Simulation summary

CsAuZnSe2 in Cmme, +1.12% shear strain between [001] and [100] by r²SCAN => lowest zone-center optical phonon frequency (negative if imaginary) 40.86 cm-1, mean electronic dielectric constant ε∞ 5.323, orientationally averaged refractive index in the long-wavelength limit 2.307
Ag5 O4 P1 Se1 in P4/nmm, no. 129, tin on the phosphorus site (SnP), 1-in-4 replacement by r²SCAN => a 6.958 Å, cell length c 7.275 Å, average nearest-neighbor distance at the 4-coordinate dopant site 1.956 Å, ΔV/V (per-atom volumes) 2.324 %